Zr4MnTe8 (C2/m)
functional: r2SCAN+rVV10
stiffness matrix element C46: -7.3 GPa

KLi2YCl6 (R3)
functional: r2SCAN+SOC
valence-band spin splitting Δ_v: 20 meV
conduction-band spin splitting: 17 meV
k-linear conduction-band spin-splitting coefficient: 0.10 eV Å